First-principles data

At the r2SCAN level, Co2CeGeN (Cmcm, #63) shows an energy above hull (E_hull) of 29 meV/atom, an energy of cohesion of 5.11 eV atom⁻¹, a density of states at the Fermi level of 0.62 per eV per atom, a bare electronic specific heat coefficient γ of 7.35 mJ/(mol K²) and a ρ of 8.29 g/cm3. According to r2SCAN, InAg4Ba5 (P4/mmm, #123) has an energy above hull (E_hull) of 42 meV/atom, an energy of cohesion of 2.69 eV atom⁻¹, a density of states at the Fermi level of 0.86 per eV per atom, a bare electronic specific heat coefficient γ of 20.3 mJ/(mol K²) and a ρ of 5.87 g/cm3. According to r2SCAN, InAuNb4C2 (P-6m2, #187) has an energy above hull (E_hull) of 4 meV/atom, an energy of cohesion of 6.36 eV atom⁻¹, a density of states at the Fermi level of 0.38 per eV per atom, a bare electronic specific heat coefficient γ of 7.12 mJ/(mol K²), a ρ of 9.55 g/cm3 and a ΔHf (incl. SOC) of -0.518 eV atom⁻¹. At the r2SCAN level, RuNbTi4 (C2/m, #12) shows an energy above hull (E_hull) of 40 meV/atom, an energy of cohesion of 5.49 eV atom⁻¹, a density of states at the Fermi level of 1.13 per eV per atom, a bare electronic specific heat coefficient γ of 15.96 mJ/(mol K²) and a ρ of 6.55 g/cm3. According to r2SCAN+U, V2Ce5O12 (P1, #1) has a density of states at the Fermi level of 0.80 per eV per atom, a bare electronic specific heat coefficient γ of 35.5 mJ/(mol K²) and a ρ of 6.20 g/cm3. According to r2SCAN, RhMg11La (C2/m, #12) has an energy above hull (E_hull) of 29 meV/atom, an energy of cohesion of 2.32 eV atom⁻¹, a density of states at the Fermi level of 0.53 per eV per atom, a bare electronic specific heat coefficient γ of 16.4 mJ/(mol K²) and a ρ of 2.88 g/cm3. At the r2SCAN level, SnMg23Ce6 (Fm-3m, #225) shows an energy of cohesion of 2.34 eV atom⁻¹, a density of states at the Fermi level of 0.72 per eV per atom, a bare electronic specific heat coefficient γ of 50.7 mJ/(mol K²) and a ρ of 3.22 g/cm3. According to r2SCAN, SnPd6As (P4/mmm, #123) has an energy above hull (E_hull) of 105 meV/atom, an energy of cohesion of 4.17 eV atom⁻¹, a density of states at the Fermi level of 0.46 per eV per atom, a bare electronic specific heat coefficient γ of 8.64 mJ/(mol K²), a ρ of 11.08 g/cm3 and a ΔHf (incl. SOC) of -0.326 eV atom⁻¹. According to PBEsol+DMFT, Sn2InFe3 (P6/mmm, #191) (under 16 GPa) has a linear specific heat coefficient γ of 157.62 mJ/(mol K²). According to r2SCAN, Pd2K3H4 (Cmcm, #63) has an energy above hull (E_hull) of 45 meV/atom, an energy of cohesion of 2.51 eV atom⁻¹, a density of states at the Fermi level of 0.18 per eV per atom, a bare electronic specific heat coefficient γ of 3.78 mJ/(mol K²) and a ρ of 3.43 g/cm3. According to r2SCAN, SnNi2LaSb (P4/nmm, #129) has an energy above hull (E_hull) of 109 meV/atom, an energy of cohesion of 4.42 eV atom⁻¹, a density of states at the Fermi level of 0.69 per eV per atom, a bare electronic specific heat coefficient γ of 8.10 mJ/(mol K²), a ρ of 8.08 g/cm3 and a ΔHf (incl. SOC) of -0.611 eV atom⁻¹. According to PBEsol+DMFT, a (10-10)-oriented CoRuTa surface (P63/mmc, #194) (3.6 Å thick film) has a linear specific heat coefficient γ of 10.518 mJ/(mol K²). According to r2SCAN, Cr5Se6 (P-31c, #163) has an energy above hull (E_hull) of 3 meV/atom, an energy of cohesion of 3.75 eV atom⁻¹, a density of states at the Fermi level of 0.37 per eV per atom, a bare electronic specific heat coefficient γ of 9.6 mJ/(mol K²) and a ρ of 5.59 g/cm3. At the r2SCAN level, AlZn4Ag3Ba2 (P-4m2, #115) shows an energy above hull (E_hull) of 75 meV/atom, an energy of cohesion of 2.42 eV atom⁻¹, a density of states at the Fermi level of 0.51 per eV per atom, a bare electronic specific heat coefficient γ of 12.1 mJ/(mol K²) and a ρ of 6.38 g/cm3. According to PBEsol+DMFT, Co5Al4Ge (P4/mmm) (+1% uniaxial strain along [001]) has a linear specific heat coefficient γ of 28.12 mJ/(mol K²). At the r2SCAN level, Ga3Pt4MgBa2 (P-4m2, #115) shows an energy above hull (E_hull) of 53 meV/atom, an energy of cohesion of 4.57 eV atom⁻¹, a density of states at the Fermi level of 0.47 per eV per atom, a bare electronic specific heat coefficient γ of 11.0 mJ/(mol K²), a ρ of 10.04 g/cm3 and a ΔHf (incl. SOC) of -0.833 eV atom⁻¹. At the r2SCAN level, CuMnZrHf (F-43m, #216) shows an energy above hull (E_hull) of 151 meV/atom, an energy of cohesion of 4.81 eV atom⁻¹, a density of states at the Fermi level of 0.67 per eV per atom, a bare electronic specific heat coefficient γ of 6.32 mJ/(mol K²), a ρ of 9.87 g/cm3 and a ΔHf (incl. SOC) of -0.021 eV atom⁻¹. According to r2SCAN, harmonic, AlMgCaPN4 (P31, #144) has an edge wavenumber ratio ν_high/ν_low for the first gap in the r2SCAN lattice vibration spectrum (1 in the absence of a gap) of 1.09, a vibrational zero-point energy at the r²SCAN level of 91.4 meV/atom and a vib. entropy (298 K, r2SCAN) of 104.8 J/(mol K). At the r2SCAN level, BiIn2La8 (C2/m, #12) shows an energy above hull (E_hull) of 84 meV/atom, an energy of cohesion of 3.95 eV atom⁻¹, a density of states at the Fermi level of 1.09 per eV per atom, a bare electronic specific heat coefficient γ of 28.3 mJ/(mol K²), a ρ of 7.00 g/cm3 and a ΔHf (incl. SOC) of -0.445 eV atom⁻¹. According to r2SCAN+rVV10, Sr3BiAs (Pmmn) has a vibrational contribution to the entropy at 50 K of 45.0 J/(mol K), a vibrational contribution to the entropy at 100 K of 105.5 J/(mol K), a vibrational contribution to the entropy at 200 K of 183.5 J/(mol K), a vibrational contribution to the entropy at 298 K of 231.5 J/(mol K), a vibrational contribution to the entropy at 600 K of 318.0 J/(mol K) and a vibrational contribution to the entropy at 1000 K of 381.5 J/(mol K). At the r2SCAN level, Ga3Pd2Mg2 (C2/m, #12) shows an energy above hull (E_hull) of 0.0 meV/atom, an energy of cohesion of 3.42 eV atom⁻¹, a density of states at the Fermi level of 0.25 per eV per atom, a bare electronic specific heat coefficient γ of 4.20 mJ/(mol K²) and a ρ of 6.58 g/cm3. At the r2SCAN level, half-Heusler ScNiBi (F-43m) shows an isochoric molar heat capacity at 50 K of 21.3 J/(mol K), an isochoric molar heat capacity at 100 K of 48.3 J/(mol K), an isochoric molar heat capacity at 200 K of 66.3 J/(mol K), an isochoric molar heat capacity at 298 K of 70.8 J/(mol K), an isochoric molar heat capacity at 600 K of 73.8 J/(mol K) and an isochoric molar heat capacity at 1000 K of 74.4 J/(mol K). At the PBEsol+DMFT at 600 K with a fixed double counting level, V3Ti (Fm-3m, #225) (double counting: fixed, bands: pbesol, kelvin: 600) shows a minimum of the magnetic-ion character at the VBM and at the CBM (DMFT, 0 if gapless or if the gap is set by a wide band) of 0.00 % and an electronic heat capacity coefficient by DMFT of 28.84 mJ/(mol K²). Experiment gives V0.75Ti0.25 (alloy, bcc, Im-3m) a Sommerfeld coefficient of 10.6 mJ/(mol K²) (normal state). At the r2SCAN level, SnZn2Rh4Mg (P4/mmm, #123) shows an energy above hull (E_hull) of 13 meV/atom, an energy of cohesion of 4.26 eV atom⁻¹, a density of states at the Fermi level of 0.30 per eV per atom, a bare electronic specific heat coefficient γ of 5.68 mJ/(mol K²), a ρ of 9.88 g/cm3 and a ΔHf (incl. SOC) of -0.552 eV atom⁻¹.